## KAu(SO4)2 [C2/c]
r2SCAN + spin-orbit coupling results
remark: The holes are so heavy that they may hop rather than move in bands, which the calculation assumes
intrinsic S at T = 900 K along the principal axis with the second-largest σ: 555 uV/K
thermoelectric power of the undoped crystal along its least conducting principal axis at 900 K: 475 uV/K

## BiRhS [P213]
HSE06 + spin-orbit coupling results
intrinsic thermopower at 600 K: 346 uV/K
intrinsic thermopower at 900 K: 204 uV/K

## HfPtGe [Pnma]
HSE06 + spin-orbit coupling results
intrinsic thermopower at 300 K: -12 uV/K
intrinsic thermopower at 600 K: -15 uV/K
intrinsic thermopower at 900 K: -21 uV/K

## BaCuTeF [P4/nmm]
r2SCAN + spin-orbit coupling results
remark: The undoped crystal's own electrons and holes change the coefficient by 10 μV/K or more up to 10¹⁸ per cm³ at 900 K, and the second set's often at heavier doping and lower temperature too. Those values hang on the gap, and on giving electrons and holes the same relaxation time. r2SCAN usually makes a gap too narrow. HSE06 gives these bands a gap of 1.72 eV
Seebeck coefficient Sa of the undoped material at 600 K: -336 uV/K
Seebeck coefficient Sa of the undoped material at 900 K: -265 uV/K
undoped c-axis Seebeck coefficient at 600 K: -1005 uV/K
undoped c-axis Seebeck coefficient at 900 K: -693 uV/K